Computed values

D03 V$_{3}$Ga; DFT (r2SCAN); total magnetic moment per formula unit 0.00 μB
rhombohedral Li$_{6}$BaSnO$_{6}$ in R$\bar{3}$m; DFT (PBE); M$_{tot}$ per f.u. 0.00 Bohr magnetons
HgNiSe2 in I212121; r²SCAN+rVV10; net magnetic moment 0.00 μB per formula unit
tetragonal NaAgC$_{2}$ in P4/mmm; HSEsol; total spin moment 0.00 μB/formula unit
Zr3MnO in Pm-3m; PBEsol+SOC (remark: another spin order may be lower); magnetic moment 2.75 μB/formula unit
cubic Rb$_{2}$AgNiF$_{6}$ in Fm$\bar{3}$m; DFT (r2SCAN); total spin moment 1.0 μB per formula unit
monoclinic RbCr$_{5}$Te$_{2}$Se$_{6}$ in C2/m; DFT (r2SCAN); magnetic moment 15.00 μB/formula unit
hexagonal CsSnSb in P6$_{3}$mc; r²SCAN+rVV10; magnetic moment 0.00 μB per formula unit
hexagonal VNiSn in P6$_{3}$/mmc; DFT (r2SCAN); total magnetic moment per formula unit 0.00 μB
PrMnGe in P4/nmm; N12 (remark: other calculations of this phase find no net moment); net magnetic moment 4.19 μB per formula unit
orthorhombic CuAsO$_{3}$ in Pmma; r²SCAN+rVV10; M$_{tot}$ per f.u. 0.00 Bohr magnetons
MoTiNb2O8 in Cm, #8; DFT (r2SCAN) (remark: not the ground state); magnetic moment per formula unit 2.94 μB
Ba6Co6O17 in Cm; r²SCAN+U; magnetic moment 0.00 μB per formula unit
orthorhombic Cu$_{2}$SnSeS$_{2}$ in Cmc2$_{1}$; DFT (r2SCAN); total spin moment 0.00 μB per formula unit
Mg(BF4)2 in P21; DFT (r2SCAN); magnetic moment per formula unit 0.00 μB
orthorhombic SrRhO$_{3}$ in Imma; DFT (r2SCAN); magnetic moment per formula unit 1.0 μB
CsZnBr3 in Pnma; r²SCAN+rVV10; total spin moment 0.00 μB per formula unit
monoclinic Ni$_{2}$ZnGa in P2$_{1}$; DFT (r2SCAN); magnetic moment per formula unit 0.00 μB
monoclinic Ba$_{11}$Cd$_{6}$Sb$_{12}$ in C2/m; r²SCAN+rVV10; total spin moment 0.00 μB per formula unit
LiPbIO6 in P312; r²SCAN+rVV10; magnetic moment 0.00 μB/formula unit
orthorhombic YbCo$_{3}$P$_{2}$ in Pmmn; DFT (r2SCAN); magnetic moment per formula unit 0.68 μB
monoclinic Ti$_{7}$Ta$_{2}$Sn$_{2}$C$_{6}$As$_{2}$ in P2/m; DFT (PBEsol); net moment per formula unit 0.00 μB
tetragonal Sr$_{2}$TiMnO$_{6}$ in P4/mmm; DFT (PBE) (remark: other calculations of this phase find no net moment); total magnetic moment 3.0 μB per formula unit
monoclinic Ag$_{2}$Cu$_{2}$TeO$_{6}$ in C2/m; DFT (r2SCAN); total magnetic moment 0.00 μB per formula unit
triclinic As$_{8}$S$_{14}$ in P$\bar{1}$; r²SCAN+D4; magnetic moment per formula unit 0.00 μB
tetragonal La$_{2}$CuIn in P4/mmm; DFT (r2SCAN); net magnetic moment 0.51 μB per formula unit
tetragonal CeEuN$_{2}$ in P4/mmm; DFT (r2SCAN); total spin moment 7.0 μB/formula unit
tetragonal Rb$_{6}$Po$_{2}$S in I4/mmm; r²SCAN+rVV10; total magnetic moment per formula unit 0.00 μB
hexagonal Mn$_{6}$IrGa in P$\bar{6}$m2; DFT (r2SCAN); total magnetic moment 7.40 μB per formula unit
Cd3InGaAs2Se2S in Cm; DFT (r2SCAN); M$_{tot}$ per f.u. 0.00 Bohr magnetons
orthorhombic LaTh$_{2}$PS$_{4}$ in P2$_{1}$2$_{1}$2$_{1}$; r²SCAN+rVV10; net magnetic moment 0.00 μB per formula unit
orthorhombic MgZnAs$_{2}$ in Pca2$_{1}$; r²SCAN+rVV10; net magnetic moment 0.00 μB/formula unit